| compound | symmetry | case | theory | result |
|---|---|---|---|---|
| Co2(TeO3)Cl2 | P21/m | - | r2SCAN+U+rVV10 | mean atoms-in-molecules (AIM) basin volume for Co 9.7 Å3; mean atoms-in-molecules (AIM) basin volume for Te 19.6 Å3; mean atoms-in-molecules (AIM) basin volume for Cl 27.0 Å3; mean atoms-in-molecules (AIM) basin volume for O 12.8 Å3 |
| CsTl2InCl6 (cesium thallium indium chloride) | R-3 | - | r2SCAN+rVV10 | formation energy relative to the convex hull 60 meV atom⁻¹; cohesive energy (E_coh) 3.14 eV/atom; density 4.35 g/cm³; E_form (SOC) -1.505 eV/atom |
| RbV(SO4)2 | P-3 | - | r2SCAN+U shifted to the HSE06 gap | RI (long-wavelength limit) 1.64; electronic part of the relative permittivity (ε_el) 2.70; index of refraction at 589 nm 1.66; long-wavelength birefringence 0.004; optical anisotropy Δn (589 nm) 0.007; Abbe coefficient 40 |
| Ge | - | S_Ge–In_Ge pair | HSE06 | (+/0) thermodynamic transition level above the valence band edge 0.56 eV; donor ionization energy (+/0) 0.19 eV |
| La3AlCrTe7 (lanthanum aluminum chromium telluride) | P63 | - | r2SCAN | density 5.99 g/cm³; E_compound − E_competing phases 3 meV atom⁻¹; cohesive energy (E_coh) 4.26 eV/atom; density of states at the Fermi level 0.11 per eV per atom |
| RhSbSe | Pca21 | - | r2SCAN | atomic volume 20.1 Å³ per atom |
| SrIrNiBiSb | P4/nmm | - | LDA (VWN) | N(E) within ~0.2 eV of E_F 0.732 states/eV per atom |
| Sc5SbSe5 | C2/m | - | Eliashberg theory (on r2SCAN's linear response, with PBEsol's spin-orbit correction) | γ (r2SCAN, with SOC correction if any) 12.63 mJ/(mol K²); anisotropic Migdal–Eliashberg critical temperature T_c (r²SCAN, SOC-corrected where applicable) 0.0 K; electron-phonon coupling constant λ 0.29; superconducting transition temperature from isotropic Eliashberg theory 0.0 K; product λ⟨ω²⟩ of EPC constant and mean square phonon frequency in r2SCAN, with any SOC correction 132 meV²; ω_log (r2SCAN, with any SOC correction) 19.1 meV |